Computed values

La4Sc intermetallic [I4/mmm] | r²SCAN | elastic constant (C11) 53.6 GPa | elastic constant (C12) -1.0 GPa | elastic constant (C13) 22.3 GPa | elastic constant (C33) 44.8 GPa | elastic constant (C44) 30.0 GPa | elastic constant (C66) 11.0 GPa
Mn5GaS8 [F-43m] | r²SCAN | elastic constant (C11) 83.1 GPa | elastic constant (C12) 71.7 GPa | elastic constant (C44) 39.5 GPa
FeSn intermetallic [C2/m] | r²SCAN | elastic constant (C46) 3.4 GPa
Sr6PtCu intermetallic [P-31c] | r²SCAN | elastic constant (C11) 30.6 GPa | elastic constant (C12) 11.2 GPa | elastic constant (C13) 10.5 GPa | elastic constant (C33) 36.6 GPa | elastic constant (C44) 9.0 GPa | elastic constant (C15) 0.0 GPa
Ba3SrSb2 [Immm] | r2SCAN+rVV10 | elastic constant (C44) 10.0 GPa | elastic constant (C55) 11.3 GPa | elastic constant (C66) 22.2 GPa
Ca4Al2(CO3)(OH)12·5H2O [P1] | r2SCAN+rVV10 | elastic constant (C24) -0.2 GPa | elastic constant (C25) 3.4 GPa | elastic constant (C26) -2.2 GPa | elastic constant (C34) -14.9 GPa | elastic constant (C35) -4.0 GPa | elastic constant (C36) -4.0 GPa
Ag2TeS3 [Cc] | r²SCAN | elastic constant (C46) 5.2 GPa
Sc2MgPt9 intermetallic [P4/mmm] | r²SCAN | elastic constant (C11) 306 GPa | elastic constant (C12) 168 GPa | elastic constant (C13) 168 GPa | elastic constant (C33) 303 GPa | elastic constant (C44) 114 GPa | elastic constant (C66) 114 GPa
NaLiB2N2H10 [P-1] | r²SCAN | elastic constant (C11) 22.1 GPa | elastic constant (C12) 11.0 GPa | elastic constant (C13) 13.8 GPa | elastic constant (C22) 19.8 GPa | elastic constant (C23) 12.7 GPa | elastic constant (C33) 39.3 GPa
stannite-type Cu2FeSnSe4 | r²SCAN | elastic constant (C11) 84.8 GPa | elastic constant (C12) 57.6 GPa | elastic constant (C13) 52.7 GPa | elastic constant (C33) 82.1 GPa | elastic constant (C44) 32.7 GPa | elastic constant (C66) 38.0 GPa
gadolinium rhenium boride (GdReB4) [Pbam] | r²SCAN | elastic constant (C11) 510 GPa | elastic constant (C12) 95.1 GPa | elastic constant (C13) 104 GPa | elastic constant (C22) 510 GPa | elastic constant (C23) 110 GPa | elastic constant (C33) 469 GPa
Y4B3C4 [P-1] | r²SCAN | elastic constant (C44) 25.3 GPa | elastic constant (C55) 30.1 GPa | elastic constant (C66) 108 GPa | elastic constant (C14) -4.0 GPa | elastic constant (C15) 0.1 GPa | elastic constant (C16) 3.4 GPa
Ni6SbTe2 [I4mm] | r²SCAN | elastic constant (C11) 181 GPa | elastic constant (C12) 68.8 GPa | elastic constant (C13) 99.8 GPa | elastic constant (C33) 182 GPa | elastic constant (C44) 59.3 GPa | elastic constant (C66) 32.4 GPa
strontium cobalt ruthenium oxide (Sr3CoRuO6) [C2/c] | r2SCAN+U | elastic constant (C46) -5.1 GPa
Y2Ir2Si2C [C2/m] | r²SCAN | elastic constant (C11) 272 GPa | elastic constant (C12) 82.8 GPa | elastic constant (C13) 81.1 GPa | elastic constant (C22) 270 GPa | elastic constant (C23) 117 GPa | elastic constant (C33) 256 GPa
Sc2RhGeSi [C2/m] | r²SCAN | elastic constant (C46) -2.6 GPa
Cd3(BO3)2 [P-1] | r²SCAN | elastic constant (C44) 30.0 GPa | elastic constant (C55) 38.9 GPa | elastic constant (C66) 33.7 GPa | elastic constant (C14) -2.2 GPa | elastic constant (C15) -9.2 GPa | elastic constant (C16) -12.7 GPa
Ba3Ca3As4P2 [P-62m] | r2SCAN+rVV10 and r2SCAN | elastic constant (C11) 70.7 GPa | elastic constant (C12) 30.7 GPa | elastic constant (C13) 30.1 GPa | elastic constant (C33) 79.6 GPa | elastic constant (C44) 20.7 GPa
nickel indium chromium selenide (NiInCr4Se8) [F-43m] | r²SCAN | elastic constant (C11) 110 GPa | elastic constant (C12) 54.5 GPa | elastic constant (C44) 35.4 GPa
Au2Zn2Al intermetallic [Pmmn] | r²SCAN | elastic constant (C44) 18.2 GPa | elastic constant (C55) 21.6 GPa | elastic constant (C66) 6.8 GPa
C14H20O4 [P-1] | r2SCAN+rVV10 | elastic constant (C11) 33.6 GPa | elastic constant (C12) 10.3 GPa | elastic constant (C13) 5.3 GPa | elastic constant (C22) 28.4 GPa | elastic constant (C23) 6.9 GPa | elastic constant (C33) 48.3 GPa
C11H10ClNO2S [P-1] | r2SCAN+rVV10 | elastic constant (C45) -2.8 GPa | elastic constant (C46) 0.1 GPa | elastic constant (C56) -0.9 GPa
palladium rhodium telluride (PdRhTe4) [P2/m] | r2SCAN+rVV10 | elastic constant (C44) 31.3 GPa | elastic constant (C55) 27.0 GPa | elastic constant (C66) 23.7 GPa | elastic constant (C15) 4.4 GPa | elastic constant (C25) -6.9 GPa | elastic constant (C35) 19.5 GPa
mertieite-II (Pd8Sb3) | r²SCAN | elastic constant (C11) 207 GPa | elastic constant (C12) 134 GPa | elastic constant (C13) 115 GPa | elastic constant (C33) 183 GPa | elastic constant (C44) 33.3 GPa | elastic constant (C14) 8.7 GPa
Co2B2O5 [P-1] | r2SCAN+U | elastic constant (C45) -10.9 GPa | elastic constant (C46) 10.4 GPa | elastic constant (C56) -7.3 GPa
BaNi2Ge [Pmmn] | r²SCAN | elastic constant (C44) 10.3 GPa | elastic constant (C55) 12.6 GPa | elastic constant (C66) 43.5 GPa
NbFeGa [Imma] | r²SCAN | elastic constant (C11) 340 GPa | elastic constant (C12) 83.9 GPa | elastic constant (C13) 78.9 GPa | elastic constant (C22) 302 GPa | elastic constant (C23) 110 GPa | elastic constant (C33) 278 GPa
zinc beryllium selenide (Zn3BeSe4) [I-42m] | r²SCAN | elastic constant (C11) 99.5 GPa | elastic constant (C12) 53.4 GPa | elastic constant (C13) 53.4 GPa | elastic constant (C33) 98.4 GPa | elastic constant (C44) 46.9 GPa | elastic constant (C66) 47.1 GPa
Rb4Au7Sn2 intermetallic [R-3m] | r²SCAN | elastic constant (C11) 55.1 GPa | elastic constant (C12) 32.7 GPa | elastic constant (C13) 32.0 GPa | elastic constant (C33) 66.1 GPa | elastic constant (C44) 11.7 GPa | elastic constant (C14) -5.4 GPa
SrPd2AsP [I4mm] | r²SCAN | elastic constant (C11) 166 GPa | elastic constant (C12) 52.7 GPa | elastic constant (C13) 75.9 GPa | elastic constant (C33) 155 GPa | elastic constant (C44) 54.5 GPa | elastic constant (C66) 32.8 GPa
Sc2TeSe [P-6m2] | r²SCAN | elastic constant (C11) 113 GPa | elastic constant (C12) 34.6 GPa | elastic constant (C13) 65.1 GPa | elastic constant (C33) 137 GPa | elastic constant (C44) 67.2 GPa
copper gold antimonide (CuAuSb) [P4/nmm] | r²SCAN | elastic constant (C11) 127 GPa | elastic constant (C12) 83.1 GPa | elastic constant (C13) 87.2 GPa | elastic constant (C33) 166 GPa | elastic constant (C44) 21.9 GPa | elastic constant (C66) 21.4 GPa